Computed values

When Mg3HfPd12 (P4/mmm, #123) is calculated with r2SCAN, the field gradient Vzz (Hf) is -1.49 ×10²¹ V/m², the field gradient's asymmetry (Hf) is 0.00, the quadrupole coupling size (Hf) is 122 MHz and the highest NQR line (Hf) is 26.1 MHz.

We ran r²SCAN, from the optical spectrum on Ag2Br (Cmcm) and found that its plasma energy of the free electrons is 2.33 eV.